{"formula": "W3TiP4", "sg": "Pm, monoclinic", "xc": "r²SCAN", "Ti 3d orbital occupancy per atom": 3.0, "centroid of the occupied Ti 3d PDOS (E_F = 0) [eV]": -2.62, "W 5d orbital occupancy per atom": 5.2, "centroid of the occupied W 5d PDOS (E_F = 0) [eV]": -3.53, "P 3p orbital occupancy per atom": 3.6, "centroid of the occupied P 3p PDOS (E_F = 0) [eV]": -4.81}